compound, symmetry, functional, result
NiPt, I4/mmm, DFT (r2SCAN), L* (CIELAB colour) 87; a* (CIELAB colour) 1; CIE b* 3
trigonal Mg₆Ir₂Pd, No. 164, DFT (r2SCAN), L* (CIELAB colour) 80; a* (CIELAB colour) 4; CIE b* 8; chroma C* 9
hexagonal UFeGa, No. 189, DFT (r2SCAN), L* (CIELAB colour) 81; a* (CIELAB colour) 0.00; CIE b* 4; chroma C* 4
Ca3InGa3, C2/m, DFT (r2SCAN), L* (CIELAB colour) 78; a* (CIELAB colour) 0.00; CIE b* 1; chroma C* 1
tetragonal Y₂Pt₄GaSn₃, No. 115, DFT (r2SCAN), L* (CIELAB colour) 72; a* (CIELAB colour) 1; CIE b* 5; chroma C* 5
hexagonal Li₅Ni₃N₃, No. 189, DFT (r2SCAN), L* (CIELAB colour) 73; a* (CIELAB colour) 1; CIE b* 1; chroma C* 1
orthorhombic BaCd₂, No. 74, DFT (r2SCAN), L* (CIELAB colour) 82; a* (CIELAB colour) 0.00; CIE b* 6; chroma C* 6
trigonal HfRh₃Ga₂, No. 164, DFT (r2SCAN), L* (CIELAB colour) 72; a* (CIELAB colour) 0.00; CIE b* 4; chroma C* 4
tetragonal Ag₂BiSbTe₄, No. 119, r2SCAN+rVV10, L* (CIELAB colour) 85; a* (CIELAB colour) 1; CIE b* -3; chroma C* 4
hexagonal CuSe, No. 186, DFT (r2SCAN), L* (CIELAB colour) 83; a* (CIELAB colour) 13; CIE b* 57; chroma C* 58
tetragonal SrPt₂AlGe, No. 129, DFT (r2SCAN), L* (CIELAB colour) 80; a* (CIELAB colour) 2; CIE b* 15; chroma C* 15
Sc3Pt2CuIn3, P-62m, DFT (r2SCAN), L* (CIELAB colour) 80; a* (CIELAB colour) -2; CIE b* 9; chroma C* 9
hexagonal Zr₅Pb₃As, No. 193, DFT (r2SCAN), L* (CIELAB colour) 75; a* (CIELAB colour) 3; CIE b* 4; chroma C* 5
cubic SrLaAl₄, No. 216, DFT (r2SCAN), L* (CIELAB colour) 83; a* (CIELAB colour) -4; CIE b* 5; chroma C* 7
trigonal Mg₃Cu₂, No. 164, DFT (r2SCAN), L* (CIELAB colour) 87; a* (CIELAB colour) 0.00; CIE b* 2; chroma C* 2
tetragonal LaNiZnSn₂, No. 129, DFT (r2SCAN), L* (CIELAB colour) 76; a* (CIELAB colour) 3; CIE b* -1; chroma C* 3
Sc2IrAu, P4/mmm, DFT (r2SCAN), L* (CIELAB colour) 70; a* (CIELAB colour) 7; CIE b* 13; chroma C* 15
monoclinic VW₄Mo, No. 12, DFT (r2SCAN), L* (CIELAB colour) 79; a* (CIELAB colour) 2; CIE b* 2; chroma C* 3
TlMo3Se3, P63/m, r2SCAN+rVV10, L* (CIELAB colour) 73; a* (CIELAB colour) -4; CIE b* 0.00; chroma C* 4
BaCaRu2Ge2, P4mm, DFT (r2SCAN), L* (CIELAB colour) 71; a* (CIELAB colour) 0.00; CIE b* 6; chroma C* 6
BaSr2In2Sb4, C2/m, r2SCAN+rVV10, L* (CIELAB colour) 71; a* (CIELAB colour) -2; CIE b* -2; chroma C* 3
monoclinic In₂GaBi, No. 11, r2SCAN+rVV10, L* (CIELAB colour) 92; a* (CIELAB colour) 0.00; CIE b* 1; chroma C* 1
cubic CrNiRuGa, No. 216, DFT (r2SCAN), L* (CIELAB colour) 80; a* (CIELAB colour) -6; CIE b* 3; chroma C* 7
Pt4Cu3Ga, I4/mmm, DFT (r2SCAN), L* (CIELAB colour) 80; a* (CIELAB colour) 1; CIE b* 2; chroma C* 2
orthorhombic Ca₃Al₁₁, No. 71, DFT (r2SCAN), L* (CIELAB colour) 84; a* (CIELAB colour) 0.00; CIE b* -4; chroma C* 4
orthorhombic La₃Ag₁₁, No. 71, DFT (r2SCAN), L* (CIELAB colour) 83; a* (CIELAB colour) -2; CIE b* 10; chroma C* 10
tetragonal Ca₃YGa₄, No. 123, DFT (r2SCAN), L* (CIELAB colour) 82; a* (CIELAB colour) -3; CIE b* 1; chroma C* 3
Mg3Rh2Si, Fd-3m, DFT (r2SCAN), L* (CIELAB colour) 78; a* (CIELAB colour) 6; CIE b* -4; chroma C* 7
tetragonal YAuGa₃, No. 119, DFT (r2SCAN), L* (CIELAB colour) 80; a* (CIELAB colour) -2; CIE b* -4; chroma C* 4
orthorhombic Ca₆ZnIn₅, No. 65, DFT (r2SCAN), L* (CIELAB colour) 80; a* (CIELAB colour) 7; CIE b* 0.00; chroma C* 7
monoclinic In₄Sn₅, No. 12, DFT (r2SCAN), L* (CIELAB colour) 94; a* (CIELAB colour) -1; CIE b* -1; chroma C* 2
BaCuSi2, Pmmn, DFT (r2SCAN), L* (CIELAB colour) 74; a* (CIELAB colour) -4; CIE b* -3; chroma C* 5